{"formula": "triclinic Li2Ca2Si5O13", "sg": "P-1, no. 2", "xc": "r²SCAN", "elastic constant (C45) [GPa]": 0.5, "elastic constant (C46) [GPa]": 1.6, "elastic constant (C56) [GPa]": 3.1}
{"formula": "cubic Zn4OS3", "sg": "P-43m, no. 215", "xc": "r²SCAN", "highest phonon frequency [cm-1]": 443, "highest longitudinal phonon frequency at gamma [cm-1]": 437, "mean phonon frequency [cm-1]": 232, "Debye temperature of the mean phonon frequency [K]": 446, "widest phonon gap [cm-1]": 54, "zero point energy [meV/atom]": 43.2}
{"formula": "yttrium monoaluminate perovskite", "case": "F atom occupying an O lattice site (FO), Wyckoff 8d, x = 0.21, y = 0.54, z = 0.71", "xc": "r²SCAN with HSE06 band edges", "zero phonon line (hole capture at charge 0) [eV]": 6.50, "relaxation energy (hole capture at charge 0) [eV]": 1.07, "mean phonon energy (hole capture at charge 0) [meV]": 64, "lower bound on the Huang Rhys factor (hole capture at charge 0)": 16.7, "classical barrier to nonradiative capture (hole capture at charge 0) [eV]": 6.93, "emission peak if radiative (hole capture at charge 0) [eV]": 5.44}
{"formula": "tetragonal Cs2CuAuI6", "sg": "I4/mmm, no. 139", "case": "(100) surface, 8.1 Å thick film", "xc": "HSE06", "surface ionization energy [eV]": 6.6}
{"formula": "tetragonal GaIrO4", "sg": "I4_1md, no. 109", "xc": "r²SCAN", "states at Fermi level with spin-orbit coupling [per eV per atom]": 0.24}
{"formula": "orthorhombic ordered Zr0.5Ti0.5Rh", "sg": "Cmcm, no. 63", "xc": "r²SCAN", "electrons per atom (filled shells, Zr 4d)": 2.9, "band centre from the Fermi level (filled shells, Zr 4d) [eV]": -2.65, "electrons per atom (filled shells, Ti 3d)": 2.7, "band centre from the Fermi level (filled shells, Ti 3d) [eV]": -2.92, "electrons per atom (filled shells, Rh 4d)": 8.3, "band centre from the Fermi level (filled shells, Rh 4d) [eV]": -3.38}
{"formula": "Ag2In", "sg": "R3m", "xc": "PET-OMAD-S (machine-learned potential)", "volume [Å³/atom]": 19}
{"formula": "hexagonal PrBr3(11-20)/tetragonal InGaSb2(001) [zincblende (100)]", "xc": "r²SCAN+rVV10 with HSE06 band edges", "remark": "4f levels left out", "valence offset (film less substrate) [eV]": -3.48, "conduction offset (film less substrate) [eV]": 0.71}
{"formula": "triclinic C4H7N8NaO3", "sg": "P-1, no. 2", "case": "holes in the valence band", "xc": "r²SCAN + spin-orbit coupling", "remark": "The holes are so heavy that they may hop rather than move in bands, which the calculation assumes", "highest power factor over relaxation time (300 K) [×10¹⁰ W/(m K² s)]": 4.3, "highest power factor over relaxation time (600 K) [×10¹⁰ W/(m K² s)]": 5.5, "highest power factor over relaxation time (900 K) [×10¹⁰ W/(m K² s)]": 6.0}
{"formula": "1L MoSi2N4 in contact with TiS2", "xc": "r²SCAN+rVV10", "unrelaxed work of separation [J/m²]": 0.300, "spacing [Å]": 3.265, "work function of the contact [eV]": 5.922, "change of vacuum level on adding the sheet [eV]": -0.494}
{"formula": "NaUTiO5", "sg": "C2/c", "xc": "r²SCAN+U", "electrons per atom (filled shells, O 2p)": 4.7, "band centre from the valence band top (filled shells, O 2p) [eV]": -2.95}
{"formula": "monoclinic K5LiGe2O7", "sg": "P2_1/c, no. 14", "xc": "r²SCAN shifted to the HSE06 gap", "refractive index at 589 nm (at 52° from a)": 1.63, "refractive index at 589 nm (along b)": 1.64, "refractive index at 589 nm (at 33° from c)": 1.65}
{"formula": "trigonal Hg2Zn4S3Se3", "sg": "P3m1, no. 156", "case": "[0001] axis strained uniaxially by +1%", "xc": "Stillinger-Weber (force field)", "volume [Å³/atom]": 23}
{"formula": "Fe3Ir", "sg": "Immm", "xc": "r²SCAN", "log moment slope with log volume": 0.49, "hydrostatic bulk modulus [GPa]": 212}
{"formula": "c-elemental silicon", "case": "substitutional S complexed with substitutional Zn (SSi–ZnSi)", "xc": "r²SCAN", "lowest energy found relative to the nearest pair (charge 0, 3.85 Å apart) [eV]": 1.21, "lowest energy found relative to the nearest pair (charge 0, 4.52 Å apart) [eV]": 1.47, "lowest energy found relative to the nearest pair (charge 0, 5.45 Å apart) [eV]": 1.62}
{"formula": "monoclinic ordered SrHf0.5Ti0.5O3", "sg": "Pc, no. 7", "case": "(010) surface", "xc": "r²SCAN", "surface energy [J/m2]": 1.2}
{"formula": "rhombohedral tantalum(II) oxide (TaO)", "sg": "R-3m, no. 166", "xc": "PBEsol", "density of states within about 0.2 eV of the Fermi level [states/eV per atom]": 0.427, "mean Fermi velocity [10⁵ m/s]": 7.798}
{"formula": "Sc4AsPSe2", "sg": "P2/m", "xc": "r²SCAN", "width of hyperbolic range [eV]": 0.00, "mean interband ε2 from 800 to 2500 nm": 4.2}
{"formula": "M'-LuTaO4", "sg": "P2/c", "case": "Lu vacancy, in the growth that favours it most", "xc": "r²SCAN with HSE06 band edges", "remark": "further charges may be stable", "formation energy with Fermi level at valence band top (charge +3) [eV]": 3.06, "formation energy with Fermi level at valence band top (charge +2) [eV]": 3.88, "formation energy with Fermi level at valence band top (charge +1) [eV]": 5.15, "formation energy with Fermi level at valence band top (charge 0) [eV]": 6.25, "formation energy with Fermi level at valence band top (charge -1) [eV]": 7.66, "formation energy with Fermi level at valence band top (charge -2) [eV]": 8.99}
{"formula": "cubic boron monoarsenide", "sg": "F-43m, no. 216", "case": "C atom occupying an As lattice site (CAs)", "xc": "r²SCAN with HSE06 band edges", "transition level above valence band (0/-1) [eV]": 0.07, "transition level below conduction band (0/-1) [eV]": 1.76}
{"formula": "rhombohedral HfV2Fe9", "sg": "R-3m, no. 166", "xc": "r²SCAN", "theoretical band gap [eV]": 0.0}
{"formula": "Ge43Sb25Se32 glass", "xc": "r²SCAN+rVV10", "remark": "a learned potential made the glass; this method failed its lab check; its conductivities tend to be low", "Allen-Feldman thermal conductivity at 300 K [W/(m K)]": 0.189, "thermal diffusivity at 300 K [mm²/s]": 0.131}
{"formula": "zinc-blende ZnTe(110) grown on chalcopyrite CuInTe2(110)", "xc": "r²SCAN+rVV10", "work of separation [J/m²]": 0.88, "shortest distance across [Å]": 2.56, "interface dipole [eV]": 0.00}
{"formula": "hexagonal Y6TiBi2", "sg": "P-62m, no. 189", "xc": "r²SCAN+rVV10", "field gradient Vzz (Ti) [×10²¹ V/m²]": 2.46, "field gradient's asymmetry (Ti)": 0.00, "quadrupole coupling size (Ti) [MHz]": 14.7, "highest NQR line (Ti) [MHz]": 3.15, "field gradient Vzz (Bi) [×10²¹ V/m²]": 1.72, "field gradient's asymmetry (Bi)": 0.00}